We ran HISS on Ta2Si (ditantalum silicide) in P-3m1 (biaxial ε∥ = -1%, (10-10) plane) and found that its lowest optical phonon at the zone centre (negative if imaginary) is 123.4 cm⁻¹.
When NiRhCuIn in F-43m is calculated with r2SCAN meta-GGA, the elastic constant (C11) is 206 GPa, the elastic constant (C12) is 158 GPa and the elastic constant (C44) is 90.5 GPa.
We ran r2SCAN+rVV10 on Cs2RbInCl4 in P2/m and found that its energy above hull is 79 meV/atom, its cohesive energy is 3.23 eV/atom and its density is 3.40 g/cm³.
When Mn2TiAl in P4/mmm is calculated with r2SCAN meta-GGA, the wavelength (dip in reflectance) is 560 nm and the reflectance (dip in reflectance) is 47 %.
When Y3AlVS7 in P6_3 (at 600 kelvin) is calculated with r2SCAN meta-GGA, the median free path (heat carriers) is 16 nm, the median speed (heat carriers) is 2.8 km/s and the median lifetime (heat carriers) is 4.7 ps.
We ran r2SCAN meta-GGA on Fe3Co9Si4 in P6_3/mmc and found that its calculated band gap is 0.00 eV.
When HfWMn in Imma is calculated with r2SCAN meta-GGA, the log moment slope with log volume is 2.28 and the hydrostatic bulk modulus is 180 GPa.
We ran r2SCAN meta-GGA on YCo12B6 in R-3m and found that its mean on site force constant (Y) is 73 N/m, its mean on site force constant (Co) is 230 N/m and its mean on site force constant (B) is 180 N/m.